{"compound": "Ta3Si", "space_group": "P42/n", "system": "(210) surface", "method": "r2SCAN", "surface energy [J/m2]": 2.77}
{"compound": "MgAu5Ga", "space_group": "P4/mmm", "system": "(001) surface", "method": "r2SCAN", "surface energy [J/m2]": 0.84}